Simulation summary

We ran r²SCAN on neutral arsenic on the aluminum site (site 1 of 3) in gallium aluminum arsenide GaAl5As6 (P-4m2, No. 115) (48-atom supercell) and found that its calculated largest eigenvalue gap in the neighborhood of the Fermi level is 0.330 eV and its calculated energy of the lowest unoccupied state relative to the highest occupied state is 0.088 eV. When Sn2S2SeTe (P3m1, No. 156) (+0.5% uniaxial strain parallel to [1-100]) is calculated with HSE06+D3(BJ), the electronic density of states near the Fermi level (within about 0.2 eV) is 0.119 states/eV per atom, the elastic strain energy is 0.143 meV per atom and the uniaxial stress σ (positive in tension) is 0.359 GPa. We ran r²SCAN on Ti3ZnGa4 (Pmna) and found that its per-atom electron population of the occupied Ga(4p) states is 2.5 and its band center ε_4p − E_F of occupied Ga states is -3.57 eV. We ran DD-RSH-CAM on molybdenum incorporated on the silicon sublattice in sinoite (disilicon dinitride oxide) and found that its 0–0 transition energy for electron capture starting from charge state +1 is 5.14 eV, its reorganisation energy λ for electron capture by a centre of charge +1 is 1.01 eV, its mean phonon energy ħω for electron capture at q = +1 is 115 meV, its lower limit on the Huang–Rhys factor for electron capture by a center of charge +1 is 8.8, its classical energy barrier to non-radiative electron capture by the defect in charge state +1 is 4.24 eV and its emission peak energy for radiative electron capture in charge state +1 is 4.13 eV. When the (11-20) surface plane of hafnium niobium molybdenum carbide Hf2NbMoC4 (R3m, No. 160) (film 6.4 angstroms in thickness) is calculated with HSE, the vacuum work function is 3.61 eV. When hole carriers in strontium tin telluride SrSn3Te4 (P4/mmm, No. 123) is calculated with HSE06 + SOC, the largest ratio of power factor to scattering time at 300 K is 15 ×10¹⁰ W/(m K² s), the largest ratio of power factor to scattering time at 600 K is 32 ×10¹⁰ W/(m K² s) and the largest ratio of power factor to scattering time at 900 K is 51 ×10¹⁰ W/(m K² s). When C5H4ClIN4O (P2_1/c, No. 14) is calculated with r2SCAN+rVV10, the average Bader volume of C is 7.3 Å^3, the average Bader volume of H is 3.1 Å^3, the average Bader volume of O is 19.6 Å^3, the average Bader volume of N is 14.7 Å^3, the average Bader volume of I is 41.2 Å^3 and the average Bader volume of Cl is 26.9 Å^3. When C8H6Br4 (P-1, No. 2) is calculated with r2SCAN+rVV10, the NN C–H separation is 1.08 angstrom, the nearest-neighbour spacing d(C–C) is 1.38 angstrom and the NN C–Br separation is 1.89 angstrom. When Be4Zn2Se5Te (P3m1, No. 156) ((0001) plane strained biaxially by +1%) is calculated with HSE, the lattice parameter a is 3.854 angstrom, the unit cell dimension c is 18.86 angstrom, the density is 4.718 g/cc, the mean nearest-neighbour (NN) spacing is 2.290 angstrom, the minimum distance from Te to its nearest neighbors is 2.395 angstrom and the longest Te bond length in the first coordination shell is 2.632 angstrom. When ScAlN2 (P-4m2) is calculated with HSE, the calculated VBM–CBM gap is 3.36 eV. We ran r²SCAN on the titanium technetium oxide Ti7TcO16 (P2_1/m, No. 11) and found that its max. atomic moment is 1.61 μB, its spontaneous magnetization is 0.00 T and its magnetic energy difference ΔE = E_other − E_FM (lowest-energy other order) is -13 meV per magnetic atom. When the strontium iridium gallium germanide Sr2Ir4Ga3Ge (P-4m2, No. 115) is calculated with r²SCAN, the Drude plasma frequency is 3.97 eV, the r.m.s. Fermi speed is 5.03 ×10⁵ m/s, the interconnect figure of merit ρλ is 16.7 ×10⁻¹⁶ Ω m², the lowest free-carrier plasma energy is 2.62 eV, the max. plasma freq. is 4.49 eV and the resistivity–mean free path product along the best axis is 13.1 ×10⁻¹⁶ Ω m².